Calculated properties

Formula & Functional & Remark & n-type Schottky barrier height [eV] & p-type Schottky barrier height [eV] \\
\hline
interface between Pt3Si and diamond (110) & r2SCAN with HSE06 band edges & this method failed its lab check & 4.30 & 0.99 \\